DFT results

When CaBaTe₂ (R3m, no. 160) is calculated with DFT (LDA), the volume of the conventional unit cell (hexagonal axes) is 421.1 Å³ and the number of formula units Z is 3.

We ran PET-OMat-S (machine-learned potential) on FeTi (R-3m, no. 166) and found that its volume of the conventional unit cell (hexagonal axes, Z = 3) is 77.31 Å³.

We ran r2SCAN+rVV10 on CsK4CuAs2 (P63/mmc) and found that its unit cell volume (16 atoms) is 542.1 Å³.

We ran DFT-PBEsol on CsHBr2 (I4/mcm) and found that its volume of the conventional unit cell (16 atoms) is 536.4 Å³.

We ran DFT-PBE on Zn2CoGaN (P4/mmm) and found that its conventional cell volume (5 atoms) is 67.19 Å³ and its volume per atom is 13.44 Å³.

When Pd₂Ti (I4/mmm, no. 139) is calculated with PET-OMAD-S (machine-learned potential), the unit cell volume is 89.40 Å³ and the number of atoms in the cell is 6.

When Al₂ZnSiO₆ (Cmcm, no. 63) is calculated with DFT (r2SCAN), the cell volume V is 751.2 Å³ and the number of formula units Z is 8.

We ran SevenNet-0+D3(BJ) (machine-learned potential) on SnZr₂Mg₄SiN₈ (P1, no. 1) and found that its volume of the unit cell is 210.9 Å³, its number of formula units Z is 1 and its volume per atom is 13.18 Å³.

When PbGe3 (R3m) is calculated with HISS, the unit cell volume (hexagonal axes) is 636.5 Å³ and the number of atoms in the cell is 24.

We ran r2SCAN+U on CoLiNa₃TeO₆ (C2, no. 5) and found that its unit cell volume is 260.9 Å³ and its number of formula units Z is 2.

When NbBiSrBaO₆ (I-4, no. 82) is calculated with DFT-PBEsol, the volume of the conventional unit cell (Z = 2) is 300.3 Å³ and the volume per atom is 15.01 Å³.

We ran r2SCAN+rVV10 on HgGa4Sb4Te (R3m) and found that its unit-cell volume (hexagonal axes, 30 atoms) is 886.5 Å³.

When CuTl₂SbS₄ (I-42m, no. 121) is calculated with r2SCAN+SOC, the conventional cell volume is 442.0 Å³ and the number of formula units Z is 2.

When strontium bromide iodide (P4/nmm, no. 129) is calculated with LAK, the cell volume is 236.2 Å³ and the number of atoms in the cell is 6.

When InLiSb (P-3m1, no. 164) is calculated with SCAN+rVV10, the cell volume V is 163.0 Å³, the number of formula units Z is 2 and the volume per atom is 27.17 Å³.

When HgLiFrTeSe (C222₁, no. 20) is calculated with DFT (r2SCAN), the volume of the conventional unit cell (20 atoms) is 652.6 Å³.

We ran BEEF-vdW on Ti₂LaKO₆ (Imm2, no. 44) and found that its volume of the conventional unit cell is 247.7 Å³ and its number of formula units Z is 2.

When VNb₄Te₄ (P2/m, no. 10) is calculated with DFT (r2SCAN), the unit cell volume is 426.4 Å³, the number of formula units Z is 2 and the volume per atom is 23.69 Å³.

When Ir₆MoTa (P4/mmm, no. 123) is calculated with DFT (r2SCAN), the unit cell volume is 117.0 Å³, the number of atoms in the cell is 8 and the volume per atom is 14.63 Å³.

We ran PET-OMat-S (machine-learned potential) on CdNi2O4 (I41/amd) (remark: doubtful: it relaxed to a cell whose proportions differ from the given one's by over 8%) and found that its volume of the unit cell is 321.1 Å³ and its number of formula units Z is 4.

When NbScSr₂O₆ (I4/m, no. 87) is calculated with WC, the unit-cell volume is 259.8 Å³, the number of formula units Z is 2 and the volume per atom is 12.99 Å³.

We ran revPBE on polydymite (trinickel tetrasulfide) and found that its unit cell volume is 864.6 Å³ and its number of atoms in the cell is 56.

When InGeSb (P3m1, no. 156) is calculated with r2SCAN+rVV10, the cell volume V is 184.5 Å³, the number of atoms in the cell is 6 and the volume per atom is 30.75 Å³.

We ran DFT-PBE on MoSiB (Cmcm, no. 63) and found that its unit-cell volume (Z = 4) is 132.8 Å³.

We ran r2SCAN+rVV10 on VCu₃SSe₃ (R3m, no. 160) and found that its unit cell volume (hexagonal axes) is 494.3 Å³ and its number of formula units Z is 3.

We ran r2SCAN+U on Sn₂Ni₅Li₅O₁₂ (C2, no. 5) and found that its cell volume is 446.9 Å³ and its number of formula units Z is 2.

When Ga2N (R-3m) is calculated with hybrid DFT (HSE06), the conventional cell volume (hexagonal axes, 18 atoms) is 224.4 Å³.

When GaY₄Si₃ (Cm, no. 8) is calculated with DFT (LDA), the unit cell volume (16 atoms) is 335.4 Å³ and the volume per atom is 20.96 Å³.

When SnCdGeAsP (P1, no. 1) is calculated with DFT (r2SCAN), the unit cell volume is 120.7 Å³ and the number of atoms in the cell is 5.

When Rh₂SrO₄ (Pnma, no. 62) is calculated with DFT (r2SCAN), the unit cell volume is 321.4 Å³ and the number of atoms in the cell is 28.

When CaHfO2F2 (R3m) is calculated with DFT-PBE, the volume of the conventional unit cell (hexagonal axes) is 224.3 Å³ and the number of formula units Z is 3.

When strontium nickel molybdate (I4/m, no. 87) is calculated with DFT (r2SCAN), the cell volume V is 242.2 Å³ and the number of formula units Z is 2.